Calculated properties

According to DFT (PBEsol), ZrO2 (P42/nmc) has a cell volume (Z = 2) of 66.53 Å³.
At the r2SCAN meta-GGA level, Rb2Pd(BrO3)6 (R-3) shows a unit-cell volume (hexagonal axes) of 1297 Å³ and a number of atoms in the cell of 81.
At the DFT-LDA level, trigonal barium silicide shows a conventional cell volume (3 atoms) of 72.13 Å³ and a volume per atom of 24.04 Å³.
At the PBE+U level, cubic LuMn$_{3}$Ni$_{4}$O$_{12}$ (Im$\bar{3}$, #204) shows a unit cell volume (40 atoms) of 396.4 Å³ and a volume per atom of 9.910 Å³.
At the r2SCAN+rVV10 level, orthorhombic Sr$_{2}$TaN$_{3}$ (Cmc2$_{1}$, #36) shows a unit-cell volume of 383.5 Å³, a number of formula units Z of 4 and a volume per atom of 15.98 Å³.
At the GFN1-xTB (tight binding) level, trigonal Ga$_{5}$AlP$_{4}$As$_{2}$ (P3m1, #156) shows a volume of the conventional unit cell of 286.3 Å³, a number of formula units Z of 1 and a volume per atom of 23.86 Å³.
At the DFT (PBEsol) level, Sc2NF2Br (P-6m2) shows a conventional cell volume of 174.4 Å³, a number of formula units Z of 2 and a volume per atom of 14.53 Å³.
At the r2SCAN meta-GGA level, tetragonal FePd$_{6}$Cu (P4/mmm, #123) shows a cell volume V (8 atoms) of 114.2 Å³ and a volume per atom of 14.27 Å³.
According to DFT (PBEsol), LaScN2 (Cmmm, orthorhombic) has a unit cell volume (Z = 6) of 353.2 Å³.
At the PET-OMat-S (machine-learned potential) level, monoclinic CoNiB$_{2}$ (P2$_{1}$/m, #11) shows a unit cell volume of 63.28 Å³ and a number of atoms in the cell of 8.
According to DFT (PBE), wurtzite SiGe has a unit cell volume of 87.69 Å³ and a number of formula units Z of 2.
At the r2SCAN+rVV10 level, ThS2 (P63mc) shows a unit cell volume (6 atoms) of 171.5 Å³ and a volume per atom of 28.59 Å³.
At the r2SCAN meta-GGA level, cubic TiGa$_{3}$ (Pm$\bar{3}$m, #221) shows a volume of the conventional unit cell (Z = 1) of 61.66 Å³.
At the PET-OMat-S (machine-learned potential) level, cubic sodium yttrium chloride (Fm$\bar{3}$m, #225) shows a unit cell volume (40 atoms) of 1198 Å³.
According to HSE12, orthorhombic W$_{2}$CuRh (Pmm2, #25) has a unit-cell volume (4 atoms) of 56.40 Å³.
At the TPSS level, tetragonal WNi$_{3}$Ga$_{2}$ (P4/mmm, #123) shows a unit cell volume (6 atoms) of 73.55 Å³.
At the HSE06 hybrid DFT level, tetragonal CaIn$_{4}$Te$_{3}$ (I4/mcm, #140) shows a unit cell volume (32 atoms) of 984.6 Å³.
According to r2SCAN+rVV10, monoclinic Y$_{2}$Rh$_{3}$AuHg$_{2}$ (Pm, #6) has a unit-cell volume (Z = 1) of 145.5 Å³ and a volume per atom of 18.19 Å³.
At the DFT (PBEsol) level, Ni2Ag2In5Bi (P3m1) shows a volume of the unit cell (10 atoms) of 206.2 Å³ and a volume per atom of 20.62 Å³.
According to DFT (PBE), cubic LiMg$_{2}$Ag (Fm$\bar{3}$m, #225) has a unit-cell volume (16 atoms) of 298.0 Å³.
At the PET-MAD-S 1.6 (machine-learned potential) level, orthorhombic Si$_{3}$C$_{2}$Ge (Pmn2$_{1}$, #31) shows a unit cell volume of 155.7 Å³ and a number of formula units Z of 2.
According to PBE+D3(BJ), gallium monoarsenide has a unit cell volume (8 atoms) of 184.9 Å³.
At the SOGGA level, monoclinic RbZn$_{2}$Cl$_{5}$ (C2, #5) shows a unit-cell volume of 434.5 Å³, a number of atoms in the cell of 16 and a volume per atom of 27.16 Å³.
At the r2SCAN meta-GGA level, NdRh4B4 (P42/nmc) shows a volume of the conventional unit cell of 214.2 Å³, a number of atoms in the cell of 18 and a volume per atom of 11.90 Å³.
At the MACE-MPA-0 (machine-learned potential) level, SrPb2MgNb2O9 (P-3m1) shows a unit-cell volume (15 atoms) of 203.8 Å³.
According to MACE-MPA-0 (machine-learned potential), trigonal Sr$_{3}$HfFeRuO$_{9}$ (P3m1, #156) has a volume of the conventional unit cell (15 atoms) of 196.5 Å³.
According to r2SCAN+rVV10, monoclinic CaGeTe$_{2}$ (Pm, #6) has a unit cell volume (Z = 1) of 122.0 Å³ and a volume per atom of 30.51 Å³.
At the r2SCAN+rVV10 level, trigonal ZnMnB$_{4}$C$_{16}$N$_{16}$ (P$\bar{3}$m1, #164) shows a volume of the conventional unit cell (Z = 1) of 575.3 Å³ and a volume per atom of 15.14 Å³.
At the r2SCAN meta-GGA level, cubic Th$_{3}$Co$_{3}$Sb$_{4}$ (I$\bar{4}$3d, #220) shows a cell volume of 894.8 Å³ and a number of formula units Z of 4.
According to DFT-LDA, tetragonal diindium pentatelluride (I4/m, #87) has a conventional cell volume (14 atoms) of 459.7 Å³.
At the Stillinger-Weber (force field) level, ZnCd2HgS3Se (Pm) shows a cell volume V of 194.4 Å³ and a number of atoms in the cell of 8.
According to r2SCAN+rVV10, cubic Rb3Sb (Fm-3m) has a unit cell volume of 668.6 Å³ and a number of atoms in the cell of 16.